First-principles data

We ran r2SCAN on PbRaSi₂O₆ [Cmcm] (T = 300 K) and found that its median speed (heat carriers) is 2.2 km/s.